First-principles data

r²SCAN gives CaIrVO6 in C2/c an electron density-of-states effective mass of 5.2 mₑ, a CB effective density of states at 300 K of 3e+20 cm⁻³, an energy of the next same-spin conduction band above the lowest conduction band of 0.01 eV, a hole eff. mass of 4.8 mₑ, a hole density-of-states effective mass of 8.7 mₑ and an effective DOS Nv (T = 300 K) of 6.5e+20 cm⁻³.
r²SCAN predicts that AlTeO3F in P21/c, #14 has an electron density-of-states effective mass of 5.1 mₑ, a CB effective density of states at 300 K of 2.9e+20 cm⁻³, an energy separation to the next conduction band of 0.00 eV, a hole eff. mass of 1.8 mₑ, a hole density-of-states effective mass of 3.4 mₑ and an effective DOS Nv (T = 300 K) of 1.5e+20 cm⁻³.
r²SCAN predicts that RbBiBe2F8 in R32 has an electron density-of-states effective mass of 9.3 mₑ, a CB effective density of states at 300 K of 7.2e+20 cm⁻³, an energy separation to the next conduction band of 0.28 eV, a hole eff. mass of 11 mₑ, a hole density-of-states effective mass of 14 mₑ and an effective DOS Nv (T = 300 K) of 1.3e+21 cm⁻³.
r²SCAN gives EuSi2O2N2 in P1 an electron density-of-states effective mass of 0.37 mₑ, a CB effective density of states at 300 K of 5.6e+18 cm⁻³, an energy of the next same-spin conduction band above the lowest conduction band of 0.49 eV, an absolute energy difference between the majority- and minority-spin conduction band edges of 0.43 eV, a hole density-of-states effective mass of 47 mₑ and an effective DOS Nv (T = 300 K) of 8.1e+21 cm⁻³.
r²SCAN+rVV10 gives TlAgScCl6 in C2 an electron density-of-states effective mass of 8.5 mₑ, a CB effective density of states at 300 K of 6.2e+20 cm⁻³, an energy of the next same-spin conduction band above the lowest conduction band of 2.92 eV, a hole eff. mass of 5.0 mₑ, a hole density-of-states effective mass of 5.2 mₑ and an effective DOS Nv (T = 300 K) of 3e+20 cm⁻³.
r²SCAN+rVV10 gives Ba5GeSb2 in Pnma an electron density-of-states effective mass of 1.4 mₑ, a CB effective density of states at 300 K of 4e+19 cm⁻³, an energy separation to the next conduction band of 0.00 eV, a hole eff. mass of 1.2 mₑ, a hole density-of-states effective mass of 1.9 mₑ and an effective DOS Nv (T = 300 K) of 6.7e+19 cm⁻³.
r²SCAN+rVV10 predicts that SnCsAsBr6 in P312, #149 has an electron density-of-states effective mass of 0.89 mₑ, a CB effective density of states at 300 K of 2.1e+19 cm⁻³, an energy separation to the next conduction band of 0.26 eV, a hole eff. mass of 18 mₑ, a hole density-of-states effective mass of 19 mₑ and an effective DOS Nv (T = 300 K) of 2.1e+21 cm⁻³.
r²SCAN gives SrGe7P12 in R-3, #148 an electron density-of-states effective mass of 3.0 mₑ, a CB effective density of states at 300 K of 1.3e+20 cm⁻³, an energy separation to the next conduction band of 0.16 eV, a hole eff. mass of 0.61 mₑ, a hole density-of-states effective mass of 1.3 mₑ and an effective DOS Nv (T = 300 K) of 3.6e+19 cm⁻³.